- MgP2O6 (magnesium metaphosphate) [C2/c, no. 15], (1 1 0) slab, O-terminated, with P beneath: r²SCAN γ_surf 0.7 J/m^2